| Formula | Space group | System | observed | Theory | Remark | Result |
|---|---|---|---|---|---|---|
| Sn3GeS2Se6 | P3m1, #156 | - | - | optPBE-vdW | - | frequency of the lowest Γ-point optical mode (negative values denote imaginary frequencies) 11.66 cm⁻¹ |
| Rh2IrPd | R-3m | - | - | r²SCAN | - | 4d-projected electron count per Rh site in the occupied bands 8.2; Rh 4d-band center vs. E_F (occupied states) -3.02 eV; 5d-projected electron count per Ir site in the occupied bands 7.8; Ir 5d-band center vs. E_F (occupied states) -4.01 eV; 4d-projected electron count per Pd site in the occupied bands 9.2; Pd 4d-band center vs. E_F (occupied states) -3.06 eV |
| 2H-MoS2 | P63/mmc, #194 | Ta–vacancy complex (Ta_Mo–V_Mo) | - | r²SCAN | - | (-/0) charge transition level above the VBM -0.11 eV |
| YLa2SbO7 | Imma, #74 | hole transport | - | r²SCAN + SOC | - | thermopower S with 1e+18 carriers/cm³ at 600 K 655 μV/K; thermopower S with 1e+19 carriers/cm³ at 600 K 457 μV/K; thermopower S with 1e+20 carriers/cm³ at 600 K 263 μV/K; thermopower S with 1e+21 carriers/cm³ at 600 K 91 μV/K |
| Sn9Ga6Ba2Sb2 | F-43m, #216 | - | - | r²SCAN+rVV10 | - | compression modulus 44 GPa |
| Pt2TiZrSi2 | P-4m2, #115 | - | - | PBEsol | - | electron band mass 0.50 m_0 |
| RhPdAgO4 | Imma, #74 | - | - | r²SCAN + SOC | The undoped crystal's own electrons and holes change the coefficient by 10 μV/K or more up to 10¹⁸ per cm³ at 300 K, up to 10²⁰ at 600 K and up to 10²¹ at 900 K, and the second set's often at heavier doping and lower temperature too. Those values, of which some even have their sign reversed, hang on the gap, and on giving electrons and holes the same relaxation time. r2SCAN usually makes a gap too narrow. HSE06 gives these bands a gap of 1.21 eV | undoped electrical conductivity over relaxation time at 300 K 0.019 ×10¹⁸ per Ω m s; undoped electrical conductivity over relaxation time at 600 K 0.70 ×10¹⁸ per Ω m s; undoped electrical conductivity over relaxation time at 900 K 3.0 ×10¹⁸ per Ω m s |
| Sn3AlSr4 | Pmm2, #25 | - | - | r²SCAN | - | mean imaginary part of the interband dielectric function from 800 to 2500 nm 8.5 |
| RuSi4P4 | P1, #1 | - | - | r²SCAN + SOC | - | intrinsic thermopower at 900 K with a scattering rate proportional to the density of states -646 μV/K |
| IrCo3 | Pmmn, #59 | - | - | r²SCAN | - | average net Bader charge per Co atom 0.26 e; average net Bader charge per Ir atom -0.78 e |
| ordered ZrS1.5Se0.5 | Pm, #6 | - | - | LDA | doubtful: it includes the strain energy of another functional's geometry | ΔH_f -1.59 eV atom⁻¹ |
| Al3CuTi4 | Pmma, #51 | - | - | r²SCAN | - | average net Bader charge per Ti atom 0.85 e; average net Bader charge per Cu atom -1.32 e; average net Bader charge per Al atom -0.69 e |
| BaO | F-43m | - | BaO (Fm-3m): exciton binding energy 56 meV, refractive index 1.98 (at 589 nm, made by fusion) | HSE06+BSE | - | binding energy of the first direct exciton 0.625 eV; photon energy of the first optically allowed exciton resonance 4.069 eV; RI at 589 nm (incl. excitons) 2.098 |
| C2H2Cl2Cu2N3 | Pnna | - | - | r²SCAN+rVV10 shifted to the HSE06 gap | - | static index of refraction (electronic only) 2.23; electronic dielectric constant 4.95; real refractive index (589 nm) 1.65; Δn(λ → ∞) 0.368; birefringence Δn at 589 nm 0.611; optical absorption edge at 1 μm⁻¹ (direct transitions only) 1.71 eV |
| Zn3SrBa2O6 | C2, #5 | - | - | r²SCAN | - | static k value 13.3 |
| rock-salt InP | - | - | - | LDA | - | mean density of states in a window of roughly ±0.2 eV centred on E_F 0.520 states/eV per atom; mean Fermi velocity ⟨v_F⟩ 7.784 10⁵ m/s |